First-principles data

orthorhombic BeAl2O4 (space group Pnma) was studied in LAK, where its unit-cell volume (Z = 4) equals 229.6 Å³.
Within PBEsol, rhombohedral ScSb5O12 (space group R-3m) is found to have a unit-cell volume (hexagonal axes, 54 atoms) of 712.8 Å³.
CsMgIrCl6 (space group P312) was studied in r2SCAN, where its unit-cell volume equals 271.4 Å³ and its number of atoms in the cell equals 9.
cubic CdRhNiIn (space group F-43m) was studied in HISS, where its unit-cell volume equals 247.9 Å³ and its number of formula units Z equals 4.
Within SOGGA, Ba4Bi2S (space group I4/mmm) is found to have a unit-cell volume (Z = 2) of 597.0 Å³.
titanite-type CaGe2O5 (space group C2/c) was studied in r2SCAN+D3(BJ)-ATM, where its unit-cell volume equals 362.0 Å³ and its number of atoms in the cell equals 32.
rhombohedral HgCdSeTe (space group R3m) was studied in PBE+D3(BJ), where its unit-cell volume (hexagonal axes, 12 atoms) equals 382.3 Å³.
Within HSE06, rhombohedral CsOsBr6 (space group R-3m) is found to have a unit-cell volume (hexagonal axes, 24 atoms) of 941.1 Å³.